First-principles data

## RuP$_{3}$ (No. 2), V$_{P}$, Wyck. 2i, x/a = 0.16, y/b = 0.78, z/c = 0.34
HSE06 hybrid DFT results
remark: further charges may be stable
(2-/3-) thermodynamic transition level above the valence band edge: 1.86 eV

## 4H-SiC (No. 186), nearest-neighbor As$_{Si}$–F$_{i}$ pair
HSE06 hybrid DFT results
(2+/0) thermodynamic transition level above the valence band edge: 0.50 eV
(2+/0) thermodynamic transition level below the conduction band edge: 2.64 eV

## chalcopyrite AgGaSe$_{2}$ (No. 122), Ga$_{i}$
r2SCAN+rVV10 with HSE06 band edges results
remark: further charges may be stable
(+/0) thermodynamic transition level above the valence band edge: 1.42 eV
(+/0) thermodynamic transition level below the conduction band edge: 0.01 eV

## Y$_{2}$(CN$_{2}$)$_{3}$ (No. 167), Hf$_{Y}$
r2SCAN with HSE06 band edges results
(+/-) thermodynamic transition level above the valence band edge: 4.12 eV
(+/-) thermodynamic transition level below the conduction band edge: 1.10 eV
(-/3-) thermodynamic transition level above the valence band edge: 5.06 eV

## amorphous Zr2Al2O7, interstitial O, mean over sites
r2SCAN meta-GGA results
remark: the same calculation in HSE06 failed its lab check; a learned potential made the glass
(+/0) thermodynamic transition level above the valence band edge: 0.16 eV
(0/-) thermodynamic transition level above the valence band edge: 1.29 eV
(-/2-) thermodynamic transition level above the valence band edge: 1.10 eV
(0/2-) thermodynamic transition level above the valence band edge: 1.19 eV

## Ca2Al2Hf2O9 (Pbcn), F on O's site, site 8d at 0.01 0.23 0.93
HSE06 hybrid DFT results
remark: further charges may be stable
(+/-) thermodynamic transition level above the valence band edge: 5.79 eV
(+/-) thermodynamic transition level below the conduction band edge: 1.06 eV

## FeSe2 (Pa-3), N on Se's site
r2SCAN with HSE06 band edges results
(0/-) thermodynamic transition level above the valence band edge: 1.57 eV
(0/-) thermodynamic transition level below the conduction band edge: 0.01 eV

## MgGeTe2 (R-3m), Mg vacancy
r2SCAN+rVV10 with HSE06 band edges results
remark: Its formation energy is below zero at every Fermi level, so either the crystal takes up this defect in bulk, or a competing phase that would limit it isn't listed
(0/-) thermodynamic transition level above the valence band edge: 0.00 eV
(0/-) thermodynamic transition level below the conduction band edge: 0.63 eV
(-/2-) thermodynamic transition level above the valence band edge: 0.00 eV
(-/2-) thermodynamic transition level below the conduction band edge: 0.62 eV

## YPS$_{4}$ (No. 142), H$_{i}$
HSE06 hybrid DFT results
(+/-) thermodynamic transition level above the valence band edge: 2.19 eV
(+/-) thermodynamic transition level below the conduction band edge: 1.02 eV

## Mg$_{4}$TiN$_{4}$ (No. 2), Ti$_{i}$
DD-RSH-CAM results
(4+/3+) thermodynamic transition level above the valence band edge: 1.83 eV
(4+/3+) thermodynamic transition level below the conduction band edge: 1.42 eV

## alpha-BeI2 (Ibam), O on I's site
HSE06 hybrid DFT results
remark: further charges may be stable
(0/-) thermodynamic transition level above the valence band edge: 1.18 eV
(0/-) thermodynamic transition level below the conduction band edge: 3.60 eV

## MgO (Fm-3m), Al on Mg's site
HSE06 hybrid DFT results
remark: further charges may be stable
(+/0) thermodynamic transition level above the valence band edge: 6.49 eV
(+/0) thermodynamic transition level below the conduction band edge: 0.05 eV

## YWN$_{3}$ (No. 15), W$_{N}$, crystallographic site 8f, atomic coordinates (0.13, 0.24, 0.15)
r2SCAN with HSE06 band edges results
remark: further charges may be stable
(2+/+) thermodynamic transition level above the valence band edge: 1.86 eV
(2+/+) thermodynamic transition level below the conduction band edge: 1.52 eV
(+/-) thermodynamic transition level above the valence band edge: 2.82 eV
(+/-) thermodynamic transition level below the conduction band edge: 0.56 eV
(-/2-) thermodynamic transition level above the valence band edge: 3.05 eV
(-/2-) thermodynamic transition level below the conduction band edge: 0.32 eV

## orthorhombic BeSiN2 (Pna21), Si on N's site, site 4a at 0.08 0.62 0.37
r2SCAN with HSE06 band edges results
remark: further charges may be stable
(3+/2+) thermodynamic transition level above the valence band edge: 1.75 eV
(3+/2+) thermodynamic transition level below the conduction band edge: 4.75 eV
(2+/+) thermodynamic transition level above the valence band edge: 2.32 eV
(2+/+) thermodynamic transition level below the conduction band edge: 4.18 eV
(+/0) thermodynamic transition level above the valence band edge: 2.72 eV
(+/0) thermodynamic transition level below the conduction band edge: 3.78 eV

## Zn$_{2}$SiO$_{4}$-II, Si$_{i}$
r2SCAN with HSE06 band edges results
remark: further charges may be stable
(4+/2+) thermodynamic transition level above the valence band edge: 2.30 eV
(4+/2+) thermodynamic transition level below the conduction band edge: 2.43 eV
(2+/0) thermodynamic transition level above the valence band edge: 4.02 eV
(2+/0) thermodynamic transition level below the conduction band edge: 0.72 eV

## BaPtCl$_{6}$ (No. 15), Fe$_{Pt}$
HSE06 hybrid DFT results
(+/0) thermodynamic transition level above the valence band edge: 0.07 eV
(+/0) thermodynamic transition level below the conduction band edge: 3.03 eV
(0/-) thermodynamic transition level above the valence band edge: 0.87 eV
(0/-) thermodynamic transition level below the conduction band edge: 2.23 eV

## rutile GeO$_{2}$ (No. 136), V$_{Ge}$
HSE06 hybrid DFT results
remark: v_Ge(0) can rearrange into a lower defect; the host may rearrange around v_Ge(0); the host may rearrange around v_Ge(-1); v_Ge can rearrange into a lower defect
(0/-) thermodynamic transition level above the valence band edge: 1.70 eV
(0/-) thermodynamic transition level below the conduction band edge: 2.04 eV

## zircon-type YVO$_{4}$, Zr$_{Y}$
r2SCAN with HSE06 band edges results
remark: further charges may be stable
(+/0) thermodynamic transition level above the valence band edge: 3.63 eV
(+/0) thermodynamic transition level below the conduction band edge: 0.86 eV

## AgGeSiP$_{3}$ (No. 8), As$_{Si}$
r2SCAN with HSE06 band edges results
(0/-) thermodynamic transition level above the valence band edge: 0.04 eV
(0/-) thermodynamic transition level below the conduction band edge: 0.27 eV

## LiMg$_{4}$Os$_{2}$H$_{13}$ (No. 194), Li$_{Mg}$, 4f site at (1/3, 2/3, 0.55)
HSE06 hybrid DFT results
(+/-) thermodynamic transition level above the valence band edge: 1.34 eV
(+/-) thermodynamic transition level below the conduction band edge: 3.25 eV

## AgInGeTe4 (I-4), Sn on In's site
r2SCAN+rVV10 with HSE06 band edges results
(+/0) thermodynamic transition level above the valence band edge: 0.84 eV
(+/0) thermodynamic transition level below the conduction band edge: 0.51 eV
(0/-) thermodynamic transition level above the valence band edge: 0.91 eV
(0/-) thermodynamic transition level below the conduction band edge: 0.44 eV

## InSbO$_{4}$ (No. 14), Sb$_{In}$
HSE06 hybrid DFT results
remark: further charges may be stable
(2+/+) thermodynamic transition level above the valence band edge: 2.64 eV
(2+/+) thermodynamic transition level below the conduction band edge: 0.10 eV
(+/0) thermodynamic transition level above the valence band edge: 2.71 eV
(+/0) thermodynamic transition level below the conduction band edge: 0.02 eV

## low quartz (SiO$_{2}$), nearest-neighbor B$_{Si}$–N$_{O}$ pair
PBE0 results
remark: B_Si–N_O(+2) has rearranged away from the named sites; the host may rearrange around B_Si–N_O(+2)
(2+/+) thermodynamic transition level above the valence band edge: 0.56 eV

## Ca$_{3}$AlP$_{3}$ (No. 62), P$_{Al}$
r2SCAN with HSE06 band edges results
(-/2-) thermodynamic transition level above the valence band edge: 1.40 eV
(-/2-) thermodynamic transition level below the conduction band edge: 0.16 eV

## Sr2ZnP2 (Cmc21), C on P's site, site 4a at 0 0.17 0.72
HSE06 hybrid DFT results
(0/-) thermodynamic transition level above the valence band edge: 0.39 eV
(0/-) thermodynamic transition level below the conduction band edge: 1.15 eV

## RbZn$_{2}$(HPO$_{4}$)(PO$_{4}$) (No. 2), H$_{i}$
HSE06 hybrid DFT results
(+/-) thermodynamic transition level above the valence band edge: 4.01 eV

## C$_{4}$H$_{4}$CaO$_{6}$ (No. 15), V$_{O}$, crystallographic site 8f, atomic coordinates (0.1, 0.46, 0.8)
DD-RSH-CAM results
(2+/0) thermodynamic transition level above the valence band edge: 2.81 eV
(2+/0) thermodynamic transition level below the conduction band edge: 6.29 eV

## amorphous Hf2Si2O5N2, H on O's site, mean over sites
r2SCAN meta-GGA results
remark: the same calculation in HSE06 failed its lab check in oxides; a learned potential made the glass
(+/0) thermodynamic transition level above the valence band edge: 2.92 eV
(0/-) thermodynamic transition level above the valence band edge: 2.04 eV
(+/-) thermodynamic transition level above the valence band edge: 2.48 eV

## Bi$_{2}$ZnZrO$_{6}$ (No. 146), Cr$_{Zr}$
r2SCAN with HSE06 band edges results
(2+/+) thermodynamic transition level above the valence band edge: 1.46 eV
(2+/+) thermodynamic transition level below the conduction band edge: 2.80 eV
(+/0) thermodynamic transition level above the valence band edge: 1.53 eV
(+/0) thermodynamic transition level below the conduction band edge: 2.72 eV
(0/-) thermodynamic transition level above the valence band edge: 1.78 eV
(0/-) thermodynamic transition level below the conduction band edge: 2.48 eV

## xenotime TbPO$_{4}$, Tb$_{i}$
r2SCAN with HSE06 band edges results
remark: 4f levels left out
(3+/+) thermodynamic transition level above the valence band edge: 3.99 eV
(3+/+) thermodynamic transition level below the conduction band edge: 3.89 eV
(+/-) thermodynamic transition level above the valence band edge: 5.30 eV
(+/-) thermodynamic transition level below the conduction band edge: 2.58 eV
(-/3-) thermodynamic transition level above the valence band edge: 6.37 eV

## ε-GaSe, Br$_{Se}$, 2g site at (0, 0, 0.35)
HSE06 hybrid DFT results
(+/0) thermodynamic transition level above the valence band edge: 1.31 eV
(+/0) thermodynamic transition level below the conduction band edge: 0.53 eV
(0/-) thermodynamic transition level above the valence band edge: 1.43 eV
(0/-) thermodynamic transition level below the conduction band edge: 0.41 eV

## ZnInGaO4 (R3m), Sn on In's site
HSE06 hybrid DFT results
remark: further charges may be stable
(+/0) thermodynamic transition level above the valence band edge: 3.00 eV
(+/0) thermodynamic transition level below the conduction band edge: 0.03 eV